{"formula": "ZrSrSbAsO8", "sg": "Cm", "xc": "r2SCAN", "ΔH_f [eV/atom]": -2.3}